Within r²SCAN+SOC, monoclinic Ca₂Ga₃Al [No. 8] is found to have a cell volume of 255.3 Å³, a number of formula units Z of 2 and a volume per atom of 21.28 Å³. monoclinic SrPd₇Sn₂P₂ [No. 12] was studied in r2SCAN, where its unit cell volume (24 atoms) equals 454.1 Å³. Within r2SCAN, monoclinic In₂GaAlN₄ [No. 8] is found to have a unit cell volume of 211.4 Å³ and a number of formula units Z of 2. trigonal In₂AlAs₃ [No. 164] was studied in PBEsol, where its conventional cell volume (6 atoms) equals 126.3 Å³. tetragonal cesium dibromochloride (CsBr₂Cl) [No. 123] was studied in PET-MAD-S 1.6 (machine-learned potential), where its cell volume V equals 192.1 Å³ and its number of atoms in the cell equals 4. Within r2SCAN, AcIrInSn2 [P4/nmm] is found to have a cell volume (Z = 2) of 258.8 Å³. monoclinic HgCd₂ZnSb₄ [No. 7] was studied in r2SCAN, where its cell volume V equals 450.7 Å³ and its number of formula units Z equals 2. tetragonal Zn₂Mn₂GaRhO₈ [No. 96] was studied in r2SCAN, where its unit cell volume equals 597.0 Å³ and its number of atoms in the cell equals 56. Within r²SCAN+rVV10, trigonal GaAlSe₃ [No. 159] is found to have a volume of the conventional unit cell (Z = 14) of 1654 Å³. Within PET-OMAD-S (machine-learned potential), tetragonal Hg₂MgS₂Se [No. 119] is found to have a unit-cell volume (Z = 2) of 304.5 Å³. Cs4MgBr6 [P4/mnc] was studied in r2SCAN, where its volume of the conventional unit cell equals 928.4 Å³ and its number of formula units Z equals 2. Within r²SCAN+U, monoclinic Al₂VO₅ [No. 15] is found to have a conventional cell volume (Z = 4) of 354.9 Å³. Within PW91, SiSn [Cm] is found to have a volume of the conventional unit cell of 676.9 Å³ and a number of atoms in the cell of 24. Within r²SCAN+rVV10, tetragonal LuZrTe [No. 129] is found to have a conventional cell volume (Z = 2) of 142.0 Å³ and a volume per atom of 23.66 Å³. trigonal Li₂Ba₂AgAsTe₂ [No. 164] was studied in r²SCAN+rVV10, where its cell volume V equals 469.3 Å³ and its number of formula units Z equals 2. Within PBE, monoclinic Hf₅NbN₆ [No. 12] is found to have a cell volume V (24 atoms) of 276.9 Å³.